- NbLi (space group Pmma): PBEsol unit cell volume (4 atoms) 68.31 Å³
- NaAgCl2 (space group P4/mmm): BLYP unit cell volume 96.16 Å³, number of formula units Z 1
- FePdNi (space group Imm2): BLYP unit cell volume (6 atoms) 81.14 Å³
- B20 NiSi: PBEsol unit cell volume 89.73 Å³, number of formula units Z 4
- Cu6TeSe5 (space group P3m1): PBE unit cell volume 253.3 Å³, number of atoms in the cell 12
- MgZn3O4 (space group P-4m2): vdW-DF2 unit cell volume 102.9 Å³, number of formula units Z 1, volume per atom 12.86 Å³
- hexagonal Ni3N: PBEsol unit cell volume (Z = 2) 75.88 Å³
- CrIr3 (space group Pm-3m): HSEsol unit cell volume 53.88 Å³, number of atoms in the cell 4
- Cs2Zn3N2S (space group P6/mmm): PBE unit cell volume (8 atoms) 250.1 Å³
- Au3Zn2Sn2 (space group C2/m): r²SCAN unit cell volume 285.5 Å³, number of formula units Z 2
- GdPd2In (space group Fm-3m): PBEsol unit cell volume (Z = 4) 304.8 Å³
- Ni3Pt2Ga (space group Cmmm): r²SCAN unit cell volume (Z = 2) 151.5 Å³
- HgZnSSe (space group Cm): SevenNet-l3i5 (machine-learned potential) unit cell volume 403.0 Å³, number of formula units Z 4
- La3LuIn4 (space group P4/mmm): r²SCAN unit cell volume (8 atoms) 234.4 Å³
- Mg2InO2(BO3) (space group Cmc2_1): r²SCAN unit cell volume (Z = 4) 369.7 Å³
- NbRuPd2 (space group P4/mmm): r²SCAN unit cell volume 120.2 Å³, number of atoms in the cell 8, volume per atom 15.02 Å³